Computed values

When Sr2NBr (P63/mmc) is calculated with r2SCAN+rVV10, the occupation n_2p per N atom is 4.9, the occupied N 2p band centre relative to the VBM is -0.32 eV, the occupation n_4p per Br atom is 5.7 and the occupied Br 4p band centre relative to the VBM is -4.19 eV.

We ran DFT-r2SCAN on Al2Pt4YZn (R-3m, no. 166) and found that its occupation n_4d per Y atom is 1.9, its mean energy of the filled yttrium 4d states measured from the Fermi level is -2.29 eV, its occupation n_5d per Pt atom is 9.1, its mean energy of the filled platinum 5d states measured from the Fermi level is -3.58 eV, its occupation n_3d per Zn atom is 10 and its mean energy of the filled zinc 3d states measured from the Fermi level is -7.61 eV.